First-principles data

## NbTiBiO6 [P1]
r²SCAN results
maximum Pockels coefficient r_max: 8.81 pm/V
maximum electro-optic figure of merit n³r: 105 pm/V
maximum electro-optic figure of merit n³r/ε (ε along the field): 3.39 pm/V